First-principles data

[HSE] TlHCO2 (space group Pnna), O vacancy: transition level ε(2+/0) measured from the VBM = 2.06 eV, transition level ε(2+/0) measured down from the CBM = 2.35 eV, transition level ε(0/−) measured from the VBM = 3.63 eV, transition level ε(0/−) measured down from the CBM = 0.78 eV, transition level ε(−/2−) measured from the VBM = 3.95 eV, transition level ε(−/2−) measured down from the CBM = 0.46 eV
[r²SCAN] wurtzite GaN (space group P63mc), Ca on Ga's site next to Ca on Ga's site: transition level ε(−/2−) measured from the VBM = 0.77 eV
[HSE] anatase (titania), N_O–F_O center (remark: F_O–N_O(+6) has rearranged away from the named sites; F_O–N_O(+6) may not be converged): transition level ε(6+/0) measured from the VBM = 2.07 eV, transition level ε(6+/0) measured down from the CBM = 1.58 eV
[HSE] CaMg2As2 (space group P-3m1), interstitial Ca (remark: further charges may be stable): transition level ε(2+/+) measured from the VBM = 1.80 eV, transition level ε(2+/+) measured down from the CBM = 0.11 eV, transition level ε(+/0) measured from the VBM = 1.88 eV, transition level ε(+/0) measured down from the CBM = 0.03 eV